Task: estimate the DFT (r2SCAN) result for a BaHo$_{2}$FeS$_{5}$(112) slab [I4/mcm] (remark: 4f levels left out).
Answer: E$_{vac}$ − E$_{VBM}$ 4.88 eV